First-principles data

MnNi5 (Cmmm) | r²SCAN | unit cell volume (Z = 2): 131.5 Å³
BeFeSi (No. 62) | r²SCAN | unit cell volume (Z = 4): 115.1 Å³ | volume per atom: 9.590 Å³
Tl2Co(SeO4)2·6H2O (P21/c) | r2SCAN+U | cell volume: 713.0 Å³ | number of atoms in the cell: 62
Cu₂Na₂CsCl₇ (No. 13) | r2SCAN+rVV10 | unit cell volume (Z = 2): 577.0 Å³ | volume per atom: 24.04 Å³